Calculated properties

| Crystal | Space group | Method | Result |
|---|---|---|---|
| La3SnN2 | I4/mmm | MACE-MPA-0 (machine-learned potential) | unit cell volume 293.0 Å³; number of atoms in the cell 12 |
| orthorhombic InAl$_3$P$_4$ | Pmm2 | rev-vdW-DF2 | unit-cell volume 174.8 Å³; number of atoms in the cell 8 |
| tetragonal Zr$_4$Ag | I4/mmm | EAM (force field) | cell volume 221.4 Å³; number of atoms in the cell 10 |
| fergusonite GdNbO$_4$ | - | MACE-MPA-0 (machine-learned potential) | cell volume (24 atoms) 315.9 Å³; volume per atom 13.16 Å³ |